DFT results

VTaNbN3 (P3m1), P = 3 GPa; r2SCAN; a: 3.044 angstrom; unit-cell parameter c: 7.462 angstrom; D_calc: 10.17 g/cm³; mean nearest-neighbour distance: 2.132 angstrom; shortest center-to-vertex distance in the N coordination polyhedron: 2.089 angstrom; longest N bond length in the first coordination shell: 2.221 angstrom
junction between In0.3125Al0.6875As0.1875P0.8125 and Al0.25Ga0.75As0.875P0.125, strained to GaAs (001); HSE06 + SOC; conduction-band edge of Al0.25Ga0.75As0.875P0.125 above that of In0.3125Al0.6875As0.1875P0.8125: 0.175 eV; valence-band edge of In0.3125Al0.6875As0.1875P0.8125 above that of Al0.25Ga0.75As0.875P0.125: -0.522 eV; calculated bandgap of In0.3125Al0.6875As0.1875P0.8125: 2.064 eV; calculated bandgap of Al0.25Ga0.75As0.875P0.125: 1.717 eV